According to HSE, LaTcO<sub>4</sub>Br (C2/m, no. 12) has a calculated minimum direct energy gap of 1.79 eV.
At the GGA-PBEsol level, TaNb<sub>2</sub>Ni<sub>2</sub>Al<sub>7</sub> (Cm, no. 8) shows a formation energy of -0.28 eV per atom.
At the r2SCAN with HSE06 band edges level, a Zn antisite on the W site (Zn<sub>W</sub>) in double perovskite Sr<sub>2</sub>ZnWO<sub>6</sub> (P2<sub>1</sub>/c, no. 14) (remark: further charges may be stable; The perfect crystal gains by a distortion that a defect or a carrier set off in another calculation, so it is probably unstable at 0 K, and these numbers are for the undistorted form) shows a structural relaxation energy after a defect of charge -3 captures a hole of 0.55 eV, a mean phonon energy ħω for hole capture at q = -3 of 50 meV and a lower bound on the Huang–Rhys factor S for hole capture in charge state -3 of 11.1.
At the HSE level, a (01-1) slab of CuSb<sub>6</sub>O<sub>8</sub>(SO<sub>4</sub>)<sub>2</sub> (P-1, no. 2) (O termination above OS, from the bulk band edges) shows a CBM depth below vacuum of 4.82 eV.
At the r2SCAN shifted to the HSE06 gap level, langasite-type La<sub>3</sub>Ga<sub>5</sub>SnO<sub>14</sub> shows an ordinary refractive index at 589 nm of 1.91 and a refractive index at 589 nm for light polarized along c of 1.92.
According to r²SCAN, Ca4Al6O12(SO4) (I-4) has a slope of E<sub>g</sub> versus pressure of 65.1 meV/GPa, a calculated slope of E<sub>g</sub> versus the natural logarithm of volume of -4.95 eV, a calculated direct band gap deformation potential ∂E<sub>g</sub>,dir/∂ln V of -5.22 eV and a bulk modulus under hydrostatic loading of 76.0 GPa.
According to r2SCAN+rVV10, GaI<sub>2</sub> (R3c, no. 161) has an electron effective mass in the ab plane of 1.8 m₀ and an electron effective mass along c of 0.84 m₀.
At the r2SCAN+U level, Cu4FeGa3Rh2O11 (P3m1) shows an E<sub>hull</sub> (compound itself excluded from the hull) of 36 meV per atom.
At the GGA-PBEsol level, CdSn4S5 (I4) shows a formation energy of -0.48 eV per atom.
According to r²SCAN, La3In2Sn (P-3m1) has an elastic constant C<sub>11</sub> of 81.3 GPa, an elastic constant C<sub>12</sub> of 46.2 GPa, an elastic constant C<sub>13</sub> of 31.2 GPa, an elastic constant C<sub>33</sub> of 86.5 GPa, an elastic constant C<sub>44</sub> of 14.3 GPa and an elastic constant C<sub>14</sub> of 14.1 GPa.
According to DD-RSH-CAM, Se vacancy in Ge3SeS2 (P21/m) has a (0/+1) charge transition level above the VBM of 0.11 eV and a (0/+1) charge transition level below the CBM of 0.74 eV.
At the HSE level, K<sub>3</sub>In<sub>2</sub>Br<sub>5</sub> (I4/mmm, no. 139) (-3.6% biaxial strain in the (100) plane) shows a calculated electronic band gap of 2.01 eV.
At the r²SCAN level, YRh4Ga6 (P-6m2) shows a lightness (L*) of 80, a CIELAB a* of 2, a CIE b* of 1 and a CIE 1976 a,b chroma of 2.
At the r2SCAN with spin–orbit coupling level, Fe<sub>3</sub>Ge (Fm-3m, no. 225) shows an orbital moment of Ge for a-axis magnetisation of 0.002 μ_B.
At the r²SCAN level, a (011) slab of MnU<sub>2</sub>N<sub>3</sub> (Immm, no. 71) (a half-occupied layer of Mn termination above N) shows a magnetization integrated within the sphere around each topmost Mn atom of 3.77 μ_B and a magnetization integrated within the sphere around each topmost U atom of 1.32 μ_B.
According to r²SCAN, Fe<sub>4</sub>Te<sub>5</sub> (P2/c, no. 13) has a calculated minimum direct energy gap of 0.74 eV.